Computed values

orthorhombic barium cobalt fluoride (BaCoF$_{5}$) (P2$_{1}$2$_{1}$2$_{1}$) | r²SCAN+U | bulk modulus: 43 GPa